Calculated properties

formula	symmetry	theory	result
Cr(O2)F4	P-1, triclinic	r²SCAN+rVV10	stiffness matrix element C45 -0.8 GPa; stiffness matrix element C46 0.7 GPa; stiffness matrix element C56 -0.8 GPa
RuIr intermetallic	P-6m2, hexagonal	r²SCAN	stiffness matrix element C11 646 GPa; stiffness matrix element C12 209 GPa; stiffness matrix element C13 211 GPa; stiffness matrix element C33 698 GPa; stiffness matrix element C44 124 GPa
La8CoAl2 intermetallic	C2/m, monoclinic	r²SCAN	stiffness matrix element C11 59.8 GPa; stiffness matrix element C12 26.5 GPa; stiffness matrix element C13 28.3 GPa; stiffness matrix element C22 68.7 GPa; stiffness matrix element C23 27.8 GPa; stiffness matrix element C33 68.4 GPa
In2Se3	Cc	r²SCAN+rVV10 and r²SCAN	stiffness matrix element C46 -6.8 GPa
Ca2Os2O7 (calcium osmium oxide)	C2, monoclinic	r²SCAN	stiffness matrix element C44 87.0 GPa; stiffness matrix element C55 88.1 GPa; stiffness matrix element C66 93.0 GPa; stiffness matrix element C15 -21.2 GPa; stiffness matrix element C25 13.1 GPa; stiffness matrix element C35 -9.9 GPa
La5RuAg4 intermetallic	P4/mmm, tetragonal	r²SCAN	stiffness matrix element C11 75.2 GPa; stiffness matrix element C12 40.9 GPa; stiffness matrix element C13 51.9 GPa; stiffness matrix element C33 81.5 GPa; stiffness matrix element C44 8.2 GPa; stiffness matrix element C66 16.8 GPa
CsAuBr6	P-1	r²SCAN+rVV10	stiffness matrix element C24 -2.4 GPa; stiffness matrix element C25 -3.3 GPa; stiffness matrix element C26 -3.3 GPa; stiffness matrix element C34 -0.8 GPa; stiffness matrix element C35 0.1 GPa; stiffness matrix element C36 5.7 GPa
Zr3Ir2PdZnIn2	Amm2	r²SCAN	stiffness matrix element C44 59.4 GPa; stiffness matrix element C55 82.8 GPa; stiffness matrix element C66 77.4 GPa
Y4SiSe2S	P2/m, monoclinic	r²SCAN	stiffness matrix element C11 145 GPa; stiffness matrix element C12 40.2 GPa; stiffness matrix element C13 54.2 GPa; stiffness matrix element C22 146 GPa; stiffness matrix element C23 55.0 GPa; stiffness matrix element C33 130 GPa
BaSe3 (barium selenide)	P-421m, tetragonal	r²SCAN+rVV10	stiffness matrix element C11 60.3 GPa; stiffness matrix element C12 34.4 GPa; stiffness matrix element C13 20.7 GPa; stiffness matrix element C33 58.9 GPa; stiffness matrix element C44 26.2 GPa; stiffness matrix element C66 36.1 GPa
Sc3As2 (scandium arsenide)	P4/m, tetragonal	r²SCAN	stiffness matrix element C16 5.6 GPa
Sc10Al3Sb3	P-62m	r²SCAN	stiffness matrix element C11 164 GPa; stiffness matrix element C12 52.6 GPa; stiffness matrix element C13 32.8 GPa; stiffness matrix element C33 132 GPa; stiffness matrix element C44 55.1 GPa
Zr5Mn4Rh intermetallic	P4/mmm, tetragonal	r²SCAN	stiffness matrix element C11 135 GPa; stiffness matrix element C12 70.6 GPa; stiffness matrix element C13 78.5 GPa; stiffness matrix element C33 102 GPa; stiffness matrix element C44 47.9 GPa; stiffness matrix element C66 33.9 GPa
NiCoSe4 (nickel cobalt selenide)	P2/m, monoclinic	r²SCAN+rVV10	stiffness matrix element C44 40.3 GPa; stiffness matrix element C55 13.0 GPa; stiffness matrix element C66 17.6 GPa; stiffness matrix element C15 2.3 GPa; stiffness matrix element C25 -5.6 GPa; stiffness matrix element C35 11.1 GPa
Ba2Ca2BiPO	I4mm, tetragonal	r²SCAN+rVV10	stiffness matrix element C11 93.0 GPa; stiffness matrix element C12 34.2 GPa; stiffness matrix element C13 23.0 GPa; stiffness matrix element C33 76.8 GPa; stiffness matrix element C44 22.5 GPa; stiffness matrix element C66 53.8 GPa
C9H9ClCuN5	P-1, triclinic	r²SCAN+rVV10	stiffness matrix element C11 27.1 GPa; stiffness matrix element C12 12.2 GPa; stiffness matrix element C13 15.8 GPa; stiffness matrix element C22 32.5 GPa; stiffness matrix element C23 37.2 GPa; stiffness matrix element C33 72.9 GPa
C2H6BaN4O5	P21/c, monoclinic	r²SCAN+rVV10	stiffness matrix element C11 34.4 GPa; stiffness matrix element C12 27.0 GPa; stiffness matrix element C13 21.2 GPa; stiffness matrix element C22 58.4 GPa; stiffness matrix element C23 27.4 GPa; stiffness matrix element C33 80.1 GPa
C40H24S2	P-1, triclinic	r²SCAN+rVV10	stiffness matrix element C45 -1.5 GPa; stiffness matrix element C46 -0.8 GPa; stiffness matrix element C56 0.2 GPa
Ca2AgTeO6	P1	r²SCAN	stiffness matrix element C44 33.5 GPa; stiffness matrix element C55 45.1 GPa; stiffness matrix element C66 55.1 GPa; stiffness matrix element C14 -14.1 GPa; stiffness matrix element C15 16.9 GPa; stiffness matrix element C16 2.6 GPa
CaAg(SO4)2	P-1, triclinic	r²SCAN	stiffness matrix element C45 -0.2 GPa; stiffness matrix element C46 -2.9 GPa; stiffness matrix element C56 -6.4 GPa
ScMo2O6 (scandium molybdenum oxide)	P21, monoclinic	r²SCAN+U	stiffness matrix element C44 130 GPa; stiffness matrix element C55 85.7 GPa; stiffness matrix element C66 172 GPa; stiffness matrix element C15 34.4 GPa; stiffness matrix element C25 -12.0 GPa; stiffness matrix element C35 17.7 GPa
Rb2PdF6 (rubidium palladium fluoride)	Fm-3m, cubic	r²SCAN	stiffness matrix element C11 32.1 GPa; stiffness matrix element C12 13.9 GPa; stiffness matrix element C44 9.9 GPa
Y4NiIr3	Pmmm	r²SCAN	stiffness matrix element C44 30.7 GPa; stiffness matrix element C55 49.5 GPa; stiffness matrix element C66 49.9 GPa
Sc2PtSi2 (scandium platinum silicide)	C2/m, monoclinic	r²SCAN	stiffness matrix element C46 17.9 GPa
Ba3Ir2O9 (barium iridium oxide)	R-3c, rhombohedral	r²SCAN	stiffness matrix element C11 158 GPa; stiffness matrix element C12 64.2 GPa; stiffness matrix element C13 42.4 GPa; stiffness matrix element C33 113 GPa; stiffness matrix element C44 18.4 GPa; stiffness matrix element C14 -1.2 GPa
Mn3Co intermetallic	P4/mmm, tetragonal	r²SCAN	stiffness matrix element C11 207 GPa; stiffness matrix element C12 9.4 GPa; stiffness matrix element C13 92.5 GPa; stiffness matrix element C33 148 GPa; stiffness matrix element C44 125 GPa; stiffness matrix element C66 56.9 GPa
HfMnAl	Imma	r²SCAN	stiffness matrix element C11 229 GPa; stiffness matrix element C12 41.5 GPa; stiffness matrix element C13 54.2 GPa; stiffness matrix element C22 246 GPa; stiffness matrix element C23 47.7 GPa; stiffness matrix element C33 212 GPa
MgCrV(PO4)2F2	P-1, triclinic	r²SCAN+U	stiffness matrix element C11 215 GPa; stiffness matrix element C12 53.2 GPa; stiffness matrix element C13 70.0 GPa; stiffness matrix element C22 271 GPa; stiffness matrix element C23 59.4 GPa; stiffness matrix element C33 141 GPa
HfFeIrAl intermetallic	F-43m, cubic	r²SCAN	stiffness matrix element C11 378 GPa; stiffness matrix element C12 135 GPa; stiffness matrix element C44 133 GPa
RbLi7Si2O8	C2/m, monoclinic	r²SCAN	stiffness matrix element C46 2.4 GPa
Sr4Sn2Bi5	P2/m	r²SCAN+rVV10	stiffness matrix element C11 65.5 GPa; stiffness matrix element C12 22.2 GPa; stiffness matrix element C13 38.0 GPa; stiffness matrix element C22 52.2 GPa; stiffness matrix element C23 23.8 GPa; stiffness matrix element C33 70.5 GPa
CuTeSe4	P2/c	r²SCAN+rVV10	stiffness matrix element C44 18.9 GPa; stiffness matrix element C55 18.9 GPa; stiffness matrix element C66 13.3 GPa; stiffness matrix element C15 5.7 GPa; stiffness matrix element C25 1.8 GPa; stiffness matrix element C35 5.1 GPa